Calculated properties

crystal & space group & method & Debye temperature (Θ_D) [K] & expt. \\
\hline
fluorite CdF2 & Fm-3m & HSE06 & 314 & Debye temperature 322.7 K (fluorite, 295 K, from elastic constants, Hill average of single-crystal constants, ultrasonic pulse) \\
V4O7 & P-1 & B3LYP & 699 & Debye temperature 729 K \\